Simulation summary

Crystal; Space group; System; Functional; Remark; Result
C₁₄H₆F₈Si; C2/c, no. 15; -; r2SCAN+rVV10; -; "electron density of states mass 3.3 m_e; effective density of conduction states at 300 K 1.5e+20 per cm³; distance to the next conduction band 0.37 eV; hole mass 4.4 m_e; hole density of states mass 7.6 m_e; effective density of valence states at 300 K 5.3e+20 per cm³"
tungsten difluoride dioxide; Cmcm, no. 63; -; rVV10; -; lowest optical phonon at the zone centre (negative if imaginary) 51.80 cm⁻¹
In4SnSe4; Pa-3; -; r2SCAN+rVV10; -; "energy above hull 0.0 meV/atom; cohesive energy 3.36 eV/atom; density 5.70 g/cm³; formation energy with spin-orbit coupling -0.598 eV/atom"
Mg4ZnO5; C2/m; F on O's site, site 4i at 0.4 0 0.1, in the growth that favours it most; r2SCAN with HSE06 band edges; further charges may be stable; formation energy with Fermi level in mid gap 0.34 eV
ZrCd; P4/nmm, no. 129; -; PBEsol+SOC; -; "density of states within about 0.2 eV of the Fermi level 0.743 states/eV per atom; mean Fermi velocity 3.862 10⁵ m/s"
PdRhBa₅; C2/c, no. 15; -; r²SCAN; -; resistivity times mean free path along worst axis 66.3 ×10⁻¹⁶ Ω m²
spinel SnInCuS₄; Imma, no. 74; temperature: 600 K; r²SCAN; -; "lattice thermal conductivity 1.9 W/(m K); isotopically pure lattice thermal conductivity 1.9 W/(m K); lattice thermal conductivity in 100 nm grains 1.3 W/(m K); lattice thermal diffusivity 0.96 mm²/s; isochoric heat capacity 1.95 MJ/(m³ K); heat capacity weighted anharmonic linewidth percent of frequency 6.4"
CaHfSb; P4/nmm; -; r2SCAN+rVV10; -; "interband ε2 (3 eV) 11; interband ε2 (5 eV) 8.1"